Calculated properties

formula, symmetry, case, method, remark, result
Sn4Sb2TeSe, Fmm2, -, r2SCAN+rVV10, -, EF-referenced center of mass of the occupied Se 4p partial DOS -3.51 eV
K3Tl2S4, C2/c, -, r2SCAN+rVV10, -, calculated E_gap 0.00 eV
Pt3Te4Se2, R3, -, HSE06+D3(BJ), -, formation enthalpy -0.48 eV per atom
Sn5W8O22, P63/m, "S dopant on an O site (S_O), 2a site at x = 0, y = 0, z = 0.25, growth conditions giving the lowest defect formation energy", r2SCAN with HSE06 band edges, -, energy of defect formation with the Fermi level at the gap centre 1.23 eV
Cs2RbAlF6, Fm-3m, -, PBEsol, without LO-TO splitting, highest Γ-point phonon frequency 547 cm^-1
(001)-oriented TiTa2Ge6 surface, C222, t_film = 6.7 Å, HSE06, -, calculated E_gap 0.00 eV
AgAlTeS, Cc, -, r2SCAN, -, powder d_eff 17.9 pm/V; largest nonlinear optical coefficient d with fundamental and second harmonic polarised in the same direction 34.6 pm/V; Miller's delta 0.105 pm/V
SiN0.786 glass (density 2.384 g/cm³), -, -, r2SCAN, a learned potential made the glass, static dielectric constant 8.849